First-principles data

PET-OMat-S (machine-learned potential) run on Rh2CuTi3 in Cmmm finished: unit-cell volume = 177.9 Å³, number of formula units Z = 2
PBEsol run on Ba6Al3InO12 in Amm2 finished: volume of the unit cell = 665.2 Å³, number of atoms in the cell = 44
r2SCAN run on monoclinic TmMoO4Cl in C2/m finished: cell volume = 465.1 Å³, number of atoms in the cell = 28
LDA run on orthorhombic Ga3AlAs2Sb2 in Pmm2 finished: volume of the conventional unit cell = 200.0 Å³, number of formula units Z = 1, volume per atom = 25.00 Å³
MACE-MPA-0 (machine-learned potential) run on Ta2Co3Au2 in R-3m finished: unit cell volume (hexagonal axes) = 319.7 Å³, number of formula units Z = 3
LDA run on hexagonal lanthanum fluoroselenide in P-6m2 finished: volume of the conventional unit cell (Z = 1) = 60.94 Å³
r2SCANh run on tetragonal sodium tetrathioantimonate finished: unit cell volume (16 atoms) = 372.6 Å³
SevenNet-0 (machine-learned potential) run on Sc2ZrNiCu2Ga3 in Imm2 finished: volume of the conventional unit cell = 586.7 Å³, number of formula units Z = 4
PBEsol run on trigonal Ba2SrAl2SnO9 in P-3m1 finished: conventional cell volume = 184.1 Å³, number of formula units Z = 1, volume per atom = 12.27 Å³
r2SCAN run on monoclinic La4GeAsSe2 in P2/m finished: volume of the conventional unit cell = 236.7 Å³, number of atoms in the cell = 8
PBEsol run on cubic V6RhGa in Pm-3 finished: unit cell volume (Z = 1) = 105.9 Å³
HSE06 run on AgHg5Cu in I4mm finished: conventional cell volume (14 atoms) = 290.9 Å³, volume per atom = 20.78 Å³
r2SCAN run on tetragonal Ta4Al5 in I4/mmm finished: cell volume V = 293.9 Å³, number of formula units Z = 2
PBEsol run on rhombohedral YHfN2 in R-3m finished: cell volume V (hexagonal axes, Z = 3) = 151.5 Å³
r2SCAN+rVV10 run on triclinic C10H14CoN4O8 in P-1 finished: unit-cell volume = 331.1 Å³, number of formula units Z = 1, volume per atom = 8.950 Å³
LDA run on Cd4HgS5 in I-4m2 finished: volume of the unit cell (20 atoms) = 484.7 Å³